Simulation summary

According to HSE06+D3(BJ), C7H11NO5 in P-1 has a unit cell volume of 423.5 Å³ and a number of atoms in the cell of 48.
According to r2SCAN, Mn2RhSb3 in P6322 has a unit cell volume (Z = 2) of 246.2 Å³ and a volume per atom of 20.52 Å³.
At the r2SCAN+rVV10 level, CsCo$_{2}$Se$_{2}$ in I4/mmm shows a unit cell volume (10 atoms) of 227.3 Å³ and a volume per atom of 22.73 Å³.
According to r2SCAN+rVV10, RbNaO in P4/nmm has a unit cell volume (Z = 2) of 104.4 Å³.
At the PBEsol level, HfZr$_{2}$Ti$_{2}$N$_{5}$ in R3m shows a unit cell volume (hexagonal axes) of 322.2 Å³ and a number of formula units Z of 3.
According to r2SCAN+rVV10, α-lead tin fluoride in P4/nmm has a unit cell volume (Z = 2) of 187.5 Å³ and a volume per atom of 15.62 Å³.
According to LDA, MoCu$_{2}$Al in P4/mmm has a unit cell volume (4 atoms) of 51.15 Å³.
According to PBEsol, Sr$_{2}$TiNbO$_{6}$ in C2/m has a unit cell volume (Z = 2) of 246.6 Å³.